DFT results

Within r2SCAN+rVV10, cubic ZrN (100) on rhombohedral AlF₃ (101̄4) is found to have a shortest interatomic distance across the interface of 2.20 Å and an interfacial dipole shift of -3.35 eV. Within r2SCAN+rVV10, cubic SrO (100) on cubic LaN (100) is found to have a W_sep of 1.55 J/m^2, a shortest interatomic distance across the interface of 2.61 Å and an interfacial dipole shift of -0.888 eV. Within r2SCAN, RbSr4(BO3)3 in Ama2 (at 600 K) is found to have a phonon frequency at which cumulative κ_lat reaches 50% of the total of 43 cm^-1 and a phonon frequency at which cumulative κ_lat reaches 90% of the total of 179 cm^-1. Within PBEsol, As2 B2 Ga1 N1 in P3m1, no. 156 is found to have a bulk modulus B0 of 142 GPa.